First-principles data

- paraelectric SbSI (space group Pnma, orthorhombic): r2SCAN+rVV10 shifted to the HSE06 gap calculated absorption onset energy minus bandgap 0.15 eV, direct-transition absorption onset at α = 10 × 10⁴ cm⁻¹ 2.58 eV, direct-transition absorption coefficient α(589 nm) 0.00 per μm, theoretical maximum power conversion efficiency of a 0.5 μm thick solar cell from direct absorption 13.3 %
- tungsten telluride WTe2 (space group R3m, rhombohedral): r2SCAN shifted to the HSE06 gap + spin-orbit coupling calculated absorption onset energy minus bandgap 0.06 eV, direct-transition absorption onset at α = 10 × 10⁴ cm⁻¹ 1.67 eV, direct-transition absorption coefficient α(589 nm) 19 per μm, theoretical maximum power conversion efficiency of a 0.5 μm thick solar cell from direct absorption 31.0 %
- holmium molybdenum boride HoMoB4 (space group Pbam, orthorhombic): r2SCAN shifted to the HSE06 gap (remark: 4f levels left out) calculated absorption onset energy minus bandgap 0.15 eV, direct-transition absorption onset at α = 10 × 10⁴ cm⁻¹ 0.97 eV, direct-transition absorption coefficient α(589 nm) 54 per μm, theoretical maximum power conversion efficiency of a 0.5 μm thick solar cell from direct absorption 13.8 %
- Eu2H2IBr (space group P4mm): r2SCAN+rVV10 shifted to the HSE06 gap calculated absorption onset energy minus bandgap 0.06 eV, direct-transition absorption onset at α = 10 × 10⁴ cm⁻¹ 2.99 eV, direct-transition absorption coefficient α(589 nm) 0.00 per μm, theoretical maximum power conversion efficiency of a 0.5 μm thick solar cell from direct absorption 10.6 %
- Co3O2F4 (space group P21): r2SCAN+U shifted to the HSE06 gap calculated absorption onset energy minus bandgap 0.01 eV
- PbSnAt4 (space group P2/m, monoclinic): r2SCAN shifted to the HSE06 gap + spin-orbit coupling calculated absorption onset energy minus bandgap 0.10 eV, direct-transition absorption onset at α = 10 × 10⁴ cm⁻¹ 1.67 eV, direct-transition absorption coefficient α(589 nm) 22 per μm, theoretical maximum power conversion efficiency of a 0.5 μm thick solar cell from direct absorption 25.1 %
- CdAlNpO6 (space group P-31c): r2SCAN shifted to the HSE06 gap calculated absorption onset energy minus bandgap 0.10 eV, direct-transition absorption onset at α = 10 × 10⁴ cm⁻¹ 3.76 eV, direct-transition absorption coefficient α(589 nm) 0.00 per μm, theoretical maximum power conversion efficiency of a 0.5 μm thick solar cell from direct absorption 7.8 %
- Rb3Ti3P7S25 (space group P63, hexagonal): r2SCAN+rVV10 shifted to the HSE06 gap calculated absorption onset energy minus bandgap 0.05 eV, direct-transition absorption onset at α = 10 × 10⁴ cm⁻¹ 2.81 eV, direct-transition absorption coefficient α(589 nm) 0.00 per μm, theoretical maximum power conversion efficiency of a 0.5 μm thick solar cell from direct absorption 14.7 %
- lithium silver bismuth sulfide LiAg2Bi3S6 (space group C2/m, monoclinic): r2SCAN shifted to the HSE06 gap + spin-orbit coupling calculated absorption onset energy minus bandgap 0.58 eV, direct-transition absorption onset at α = 10 × 10⁴ cm⁻¹ 1.74 eV, direct-transition absorption coefficient α(589 nm) 33 per μm, theoretical maximum power conversion efficiency of a 0.5 μm thick solar cell from direct absorption 15.8 %
- CsGaAsH (space group P3m1, trigonal): r2SCAN+rVV10 shifted to the HSE06 gap calculated absorption onset energy minus bandgap 0.01 eV, direct-transition absorption onset at α = 10 × 10⁴ cm⁻¹ 2.14 eV, direct-transition absorption coefficient α(589 nm) 8.5 per μm, theoretical maximum power conversion efficiency of a 0.5 μm thick solar cell from direct absorption 27.7 %
- BaMn2Fe4O11 (space group Cc): r2SCAN+U shifted to the HSE06 gap calculated absorption onset energy minus bandgap 0.30 eV, direct-transition absorption onset at α = 10 × 10⁴ cm⁻¹ 3.32 eV, direct-transition absorption coefficient α(589 nm) 0.00 per μm, theoretical maximum power conversion efficiency of a 0.5 μm thick solar cell from direct absorption 7.7 %
- Hg3PuTe2F6 (space group C2/m, monoclinic): r2SCAN+rVV10 shifted to the HSE06 gap calculated absorption onset energy minus bandgap 0.40 eV, direct-transition absorption onset at α = 10 × 10⁴ cm⁻¹ 3.45 eV, direct-transition absorption coefficient α(589 nm) 0.00 per μm, theoretical maximum power conversion efficiency of a 0.5 μm thick solar cell from direct absorption 7.7 %
- Ag2SiTe3 (space group Cmc21, orthorhombic): r2SCAN+rVV10 shifted to the HSE06 gap calculated absorption onset energy minus bandgap 0.10 eV, direct-transition absorption onset at α = 10 × 10⁴ cm⁻¹ 1.83 eV, direct-transition absorption coefficient α(589 nm) 20 per μm, theoretical maximum power conversion efficiency of a 0.5 μm thick solar cell from direct absorption 30.4 %
- Cu3PO4 (space group P-3m1, trigonal): r2SCAN shifted to the HSE06 gap calculated absorption onset energy minus bandgap 0.53 eV, direct-transition absorption onset at α = 10 × 10⁴ cm⁻¹ 2.92 eV, direct-transition absorption coefficient α(589 nm) 0.00 per μm, theoretical maximum power conversion efficiency of a 0.5 μm thick solar cell from direct absorption 9.5 %
- rubidium copper neptunium telluride Rb2Cu2NpTe4 (space group C2/m, monoclinic): r2SCAN+rVV10 shifted to the HSE06 gap calculated absorption onset energy minus bandgap 0.21 eV, direct-transition absorption onset at α = 10 × 10⁴ cm⁻¹ 1.62 eV, direct-transition absorption coefficient α(589 nm) 12 per μm, theoretical maximum power conversion efficiency of a 0.5 μm thick solar cell from direct absorption 15.2 %
- K3Cr11S18 (space group C2/m): r2SCAN shifted to the HSE06 gap calculated absorption onset energy minus bandgap 0.35 eV, direct-transition absorption onset at α = 10 × 10⁴ cm⁻¹ 2.59 eV, direct-transition absorption coefficient α(589 nm) 0.00 per μm, theoretical maximum power conversion efficiency of a 0.5 μm thick solar cell from direct absorption 11.8 %
- C9H13CuN4S4 (space group P-1): r2SCAN+rVV10 shifted to the HSE06 gap calculated absorption onset energy minus bandgap 0.05 eV, theoretical maximum power conversion efficiency of a 0.5 μm thick solar cell from direct absorption 24.0 %
- EuZr(BO3)2 (space group R-3, rhombohedral): r2SCAN shifted to the HSE06 gap calculated absorption onset energy minus bandgap 0.01 eV, direct-transition absorption onset at α = 10 × 10⁴ cm⁻¹ 2.83 eV, direct-transition absorption coefficient α(589 nm) 0.00 per μm, theoretical maximum power conversion efficiency of a 0.5 μm thick solar cell from direct absorption 8.1 %
- TcI2F2 (space group Immm): r2SCAN+rVV10 shifted to the HSE06 gap calculated absorption onset energy minus bandgap 0.35 eV, direct-transition absorption onset at α = 10 × 10⁴ cm⁻¹ 2.73 eV, direct-transition absorption coefficient α(589 nm) 0.87 per μm, theoretical maximum power conversion efficiency of a 0.5 μm thick solar cell from direct absorption 16.7 %
- cesium bismuth plutonium telluride Cs3BiPu2Te6 (space group C2/m, monoclinic): r2SCAN+rVV10 shifted to the HSE06 gap calculated absorption onset energy minus bandgap 0.26 eV, direct-transition absorption onset at α = 10 × 10⁴ cm⁻¹ 3.32 eV, direct-transition absorption coefficient α(589 nm) 0.00 per μm, theoretical maximum power conversion efficiency of a 0.5 μm thick solar cell from direct absorption 11.9 %
- Fe2Ti3W(PO4)6 (space group P1, triclinic): r2SCAN+U shifted to the HSE06 gap calculated absorption onset energy minus bandgap 0.02 eV, direct-transition absorption onset at α = 10 × 10⁴ cm⁻¹ 3.98 eV, direct-transition absorption coefficient α(589 nm) 0.91 per μm, theoretical maximum power conversion efficiency of a 0.5 μm thick solar cell from direct absorption 23.5 %
- rubidium platinum iridium oxide RbPtIrO6 (space group P312, trigonal): r2SCAN shifted to the HSE06 gap calculated absorption onset energy minus bandgap 0.46 eV, direct-transition absorption onset at α = 10 × 10⁴ cm⁻¹ 1.47 eV, theoretical maximum power conversion efficiency of a 0.5 μm thick solar cell from direct absorption 20.9 %
- potassium protactinium antimonide KPaSb2 (space group R-3m, rhombohedral): r2SCAN+rVV10 shifted to the HSE06 gap calculated absorption onset energy minus bandgap 0.22 eV, direct-transition absorption onset at α = 10 × 10⁴ cm⁻¹ 1.73 eV, direct-transition absorption coefficient α(589 nm) 24 per μm, theoretical maximum power conversion efficiency of a 0.5 μm thick solar cell from direct absorption 25.1 %
- rhodium iodide RhI3 (space group R-3, rhombohedral): r2SCAN+rVV10 shifted to the HSE06 gap calculated absorption onset energy minus bandgap 0.13 eV, direct-transition absorption onset at α = 10 × 10⁴ cm⁻¹ 2.28 eV, direct-transition absorption coefficient α(589 nm) 0.00 per μm, theoretical maximum power conversion efficiency of a 0.5 μm thick solar cell from direct absorption 18.2 %
- Zr3I2Br4 (space group P3m1, trigonal): r2SCAN+rVV10 shifted to the HSE06 gap calculated absorption onset energy minus bandgap 0.81 eV, direct-transition absorption onset at α = 10 × 10⁴ cm⁻¹ 1.70 eV, theoretical maximum power conversion efficiency of a 0.5 μm thick solar cell from direct absorption 11.4 %
- Rb2SnBr5Cl (space group I4mm, tetragonal): r2SCAN+rVV10 shifted to the HSE06 gap calculated absorption onset energy minus bandgap 0.56 eV, direct-transition absorption onset at α = 10 × 10⁴ cm⁻¹ 3.74 eV, direct-transition absorption coefficient α(589 nm) 0.00 per μm, theoretical maximum power conversion efficiency of a 0.5 μm thick solar cell from direct absorption 6.1 %
- Ag2SeBr8 (space group P-1, triclinic): r2SCAN+rVV10 shifted to the HSE06 gap calculated absorption onset energy minus bandgap 0.25 eV, direct-transition absorption onset at α = 10 × 10⁴ cm⁻¹ 2.05 eV, theoretical maximum power conversion efficiency of a 0.5 μm thick solar cell from direct absorption 21.3 %
- strontium calcium telluride Sr2CaTe3 (space group P-3m1, trigonal): r2SCAN+rVV10 shifted to the HSE06 gap calculated absorption onset energy minus bandgap 0.94 eV, direct-transition absorption onset at α = 10 × 10⁴ cm⁻¹ 3.40 eV, direct-transition absorption coefficient α(589 nm) 0.00 per μm, theoretical maximum power conversion efficiency of a 0.5 μm thick solar cell from direct absorption 1.5 %
- C7H8CuIN2O2 (space group P-1, triclinic): r2SCAN+rVV10 shifted to the HSE06 gap calculated absorption onset energy minus bandgap 0.18 eV, direct-transition absorption onset at α = 10 × 10⁴ cm⁻¹ 3.40 eV, direct-transition absorption coefficient α(589 nm) 0.00 per μm, theoretical maximum power conversion efficiency of a 0.5 μm thick solar cell from direct absorption 12.1 %
- potassium copper molybdenum chloride KCuMoCl6 (space group C2/c, monoclinic): r2SCAN+U+rVV10 shifted to the HSE06 gap calculated absorption onset energy minus bandgap 0.08 eV, direct-transition absorption onset at α = 10 × 10⁴ cm⁻¹ 2.21 eV, direct-transition absorption coefficient α(589 nm) 4.9 per μm, theoretical maximum power conversion efficiency of a 0.5 μm thick solar cell from direct absorption 20.1 %
- rubidium silver cobalt bromide RbAgCoBr5 (space group C2/c, monoclinic): r2SCAN+U+rVV10 shifted to the HSE06 gap calculated absorption onset energy minus bandgap 0.01 eV, direct-transition absorption onset at α = 10 × 10⁴ cm⁻¹ 0.87 eV, direct-transition absorption coefficient α(589 nm) 17 per μm, theoretical maximum power conversion efficiency of a 0.5 μm thick solar cell from direct absorption 27.8 %
- yttrium copper sulfide YCuS2 (space group P2/m, monoclinic): r2SCAN shifted to the HSE06 gap calculated absorption onset energy minus bandgap 0.41 eV, direct-transition absorption onset at α = 10 × 10⁴ cm⁻¹ 2.84 eV, direct-transition absorption coefficient α(589 nm) 0.00 per μm, theoretical maximum power conversion efficiency of a 0.5 μm thick solar cell from direct absorption 9.8 %